{"formula": "Hg4P2Se3", "sg": "P2221", "xc": "the study of doping limits (r²SCAN, against HSE06's band edges)", "p-type Fermi level limit above E_v [eV]": 0.39}
{"formula": "BiO3Tm", "sg": "Ibca", "xc": "the study of doping limits (r²SCAN, against HSE06's band edges)", "p-type Fermi level limit above E_v [eV]": 0.55, "n-type doping limit below the conduction band minimum [eV]": 1.64}
{"formula": "CaCdO2", "sg": "R-3m", "xc": "the study of doping limits (r²SCAN, against HSE06's band edges)", "p-type Fermi level limit above E_v [eV]": 0.40, "n-type doping limit below the conduction band minimum [eV]": -0.12}
{"formula": "BeCdSe2", "sg": "I-42d", "xc": "the study of doping limits (r²SCAN+rVV10, against HSE06's band edges)", "p-type Fermi level limit above E_v [eV]": -0.43, "n-type doping limit below the conduction band minimum [eV]": 0.26}